First-principles data

NaCl-type scandium monoxide (ScO) / r2SCAN / hull distance 98 meV atom⁻¹ / cohesive energy (E_coh) 6.55 eV per atom / N(EF) 0.45 per eV per atom / Sommerfeld constant without mass enhancement 2.14 mJ/(mol K²) / mass density 4.61 g/cm³
LaVOTe2 [C2/m] / r2SCAN / hull distance 58 meV atom⁻¹ / cohesive energy (E_coh) 5.08 eV per atom / N(EF) 0.38 per eV per atom / Sommerfeld constant without mass enhancement 4.50 mJ/(mol K²) / mass density 6.64 g/cm³ / energy of formation including the spin-orbit interaction -1.879 eV per atom
EuBi2 [Cmcm] / r2SCAN+rVV10 / hull distance 0.0 meV atom⁻¹ / cohesive energy (E_coh) 3.26 eV per atom / N(EF) 0.48 per eV per atom / Sommerfeld constant without mass enhancement 3.39 mJ/(mol K²) / mass density 10.12 g/cm³ / energy of formation including the spin-orbit interaction -0.766 eV per atom
Sr2Ag3GaAl4 [P-4m2] / r2SCAN / hull distance 52 meV atom⁻¹ / cohesive energy (E_coh) 3.23 eV per atom / N(EF) 0.43 per eV per atom / Sommerfeld constant without mass enhancement 10.2 mJ/(mol K²) / mass density 5.16 g/cm³
MoRu [C2/m] / r2SCAN / hull distance 93 meV atom⁻¹ / cohesive energy (E_coh) 5.90 eV per atom / N(EF) 0.59 per eV per atom / Sommerfeld constant without mass enhancement 2.76 mJ/(mol K²) / mass density 11.23 g/cm³
YIr2Si4 [Pnma] / r2SCAN / hull distance 74 meV atom⁻¹ / cohesive energy (E_coh) 6.11 eV per atom / N(EF) 0.18 per eV per atom / Sommerfeld constant without mass enhancement 3.01 mJ/(mol K²) / mass density 8.87 g/cm³ / energy of formation including the spin-orbit interaction -0.815 eV per atom
WMo6 [I4/mmm] / r2SCAN / hull distance 3 meV atom⁻¹ / cohesive energy (E_coh) 5.96 eV per atom / N(EF) 0.56 per eV per atom / Sommerfeld constant without mass enhancement 9.24 mJ/(mol K²) / mass density 11.49 g/cm³ / energy of formation including the spin-orbit interaction 0.004 eV per atom
CaLaRu2Si4 [Pm] / r2SCAN / hull distance 4 meV atom⁻¹ / cohesive energy (E_coh) 5.44 eV per atom / N(EF) 0.33 per eV per atom / Sommerfeld constant without mass enhancement 6.32 mJ/(mol K²) / mass density 5.51 g/cm³